First-principles data

With DFT-r2SCAN, we obtain for CaHgGe [P63/mmc] a cell volume (Z = 2) of 145.9 Å³.

With DFT-PBE, we obtain for cadmium orthosilicate [I4̄2d] a volume of the unit cell of 402.2 Å³, a number of formula units Z of 4 and a volume per atom of 14.37 Å³.

With PET-OMat-S (machine-learned potential), we obtain for cerium fluorosulfide [P6₃/mmc] a unit cell volume (Z = 2) of 114.1 Å³ and a volume per atom of 19.02 Å³.

Calculations on MgZn2NF3 [P4/mmm] with DFT-r2SCAN yield a conventional cell volume (Z = 1) of 76.23 Å³ and a volume per atom of 10.89 Å³.

With DFT-PBE, we obtain for InGa3O6 [Pc] a unit cell volume of 210.4 Å³ and a number of atoms in the cell of 20.

Calculations on HfY₄N₅ [I4/m] with DFT-r2SCAN yield a volume of the conventional unit cell (20 atoms) of 277.6 Å³.

Calculations on Mo₃WSeTe₇ [P3m1] with rev-vdW-DF2 yield a cell volume of 296.8 Å³, a number of atoms in the cell of 12 and a volume per atom of 24.73 Å³.

With DFT-r2SCAN, we obtain for SnZrPb₂O₆ [Amm2] a cell volume (Z = 2) of 283.0 Å³.

Calculations on F [R-3m] with BLYP+D3 yield a conventional cell volume (hexagonal axes, 6 atoms) of 87.57 Å³.

With DFT-PBEsol, we obtain for Ir₂LaGe₂ [I4/mmm] a cell volume of 183.0 Å³ and a number of formula units Z of 2.

With MS2, we obtain for CsCl-type LiAu a unit cell volume (2 atoms) of 28.90 Å³.

Calculations on Al₂GeO₅ [P1̄] with DFT-r2SCAN yield a unit cell volume of 144.0 Å³, a number of formula units Z of 2 and a volume per atom of 9.000 Å³.

Calculations on zinc-blende ZnS with DFT-PBEsol yield a cell volume V (Z = 4) of 153.6 Å³.

With SevenNet-l3i5+D3(BJ) (machine-learned potential), we obtain for Al₃Ga₄PAs₆ [R3m] a unit cell volume (hexagonal axes) of 941.8 Å³, a number of formula units Z of 3 and a volume per atom of 22.42 Å³.

Calculations on Ni₂CaGe₂ [I4/mmm] with DFT-r2SCAN yield a cell volume V (10 atoms) of 163.5 Å³.

Calculations on MoWNb [C2/m] with DFT-r2SCAN yield a unit cell volume of 197.0 Å³ and a number of formula units Z of 4.